r²SCAN+rVV10 gives Zn4Sb2Te3 in P-4m2 a calculated Eg of 1.07 eV.

DFT-HSE06 gives C10H10BrNS in P-1, #2 a calculated Eg of 3.48 eV.

r²SCAN+rVV10 predicts that FrK2As in Fm-3m, #225 has a calculated Eg of 1.20 eV.

DFT-HSE06 gives C14H18Br2I2N2 in P-1 a calculated Eg of 3.50 eV.

DFT-HSE06 gives ZrNi6Al in P4/mmm, #123 (+1.5% biaxial strain in the (110) plane) a calculated Eg of 0.00 eV.

HISS+SOC gives a slab model of the (100) surface of SrIn2Bi (about 10 Å thick (on the ordered crystal's own axes)) a calculated Eg of 0.00 eV.

r²SCAN+U gives Sr2YCoO5 in P1, #1 a calculated Eg of 2.60 eV.

PBEsol0 gives Y2CS in R3m, #160 (-0.75% biaxial strain in the (11-20) plane) a calculated Eg of 1.68 eV.

DFT-HSE06 predicts that PbMnCl5 in C2/c has a calculated Eg of 2.04 eV.

r²SCANh predicts that Mg18Zn8TiO27 in R-3m, #166 has a calculated Eg of 0.61 eV.

DFT-PBEsol gives Sr2Mg4CuAu in C2/m, #12 (2 + 2 superlattice) a calculated Eg of 0.00 eV.

GW (G0W0@r²SCAN) gives Ba2La2CoTe2O12 in R-3 a calculated Eg of 3.55 eV.

ωB97X gives tetragonal rutile tin(IV) oxide a calculated Eg of 7.82 eV. In experiments on it, the band gap is 3.5 eV (approximate).

MN15-L gives Si9C7 in P3m1, #156 (at 8 GPa) a calculated Eg of 0.00 eV.

DD-r²SCANH with spin-orbit coupling predicts that SrPbHg6Ti8O24 in R-3, #148 has a calculated Eg of 3.45 eV.

DFT-HSE06 gives LaMnGe in P4/nmm (-1% uniaxial strain along [001]) a calculated Eg of 0.00 eV.

DFT-HSE06 predicts that MgAs2 in I4122 has a calculated Eg of 1.50 eV.

DFT-HSE06 gives spinel-type beryllium phosphorus nitride a calculated Eg of 5.14 eV.

DFT-PBEsol gives nantokite (copper monochloride) a calculated Eg of 0.56 eV. As measured, CuCl (F-43m) has a band gap of 3.5 eV (direct).

DFT-HSE06 gives BaMg2O3 in P-3m1, #164 a calculated Eg of 2.74 eV.

DFT-HSE06 predicts that Ca2PtO4 in Pbam, #55 has a calculated Eg of 2.81 eV.

DFT-r2SCAN predicts that BiMn2GaS6 in P21/m, #11 has a calculated Eg of 0.00 eV.

r²SCAN+rVV10 predicts that ZrSeF2 in P2/m, #10 has a calculated Eg of 1.24 eV.

HSE12s predicts that AuCu3Al2(001) in I41/amd, #141 (23.0 Å film) has a calculated Eg of 0.00 eV.

DFT-r2SCAN gives MoAu5 in P2/m, #10 (+1.6% biaxial strain in the (001) plane) a calculated Eg of 0.00 eV.

SCAN predicts that AlBNP in Pmc21 (+1.5% biaxial strain in the (100) plane) has a calculated Eg of 1.02 eV.

HSE06+D3(BJ) predicts that a sheet of Nb2CSe2 in P-3m1 (2 layers) has a calculated Eg of 0.00 eV.

DFT (LDA) predicts that MnPd4Al5 in P4/mmm, #123 has a calculated Eg of 0.00 eV.

DFT-PBEsol predicts that CsSbH in C2/m, #12 has a calculated Eg of 0.28 eV.

DFT-HSE06 predicts that KAgIrF6 in P312, #149 has a calculated Eg of 2.02 eV.

TASK gives rock-salt manganous oxide (on the r2SCAN+U structure) a calculated Eg of 2.86 eV. When MnO (Fm-3m) is measured, the band gap is 3.7 eV.

DFT-r2SCAN gives VPd8Al2 in C2/m, #12 a calculated Eg of 0.00 eV.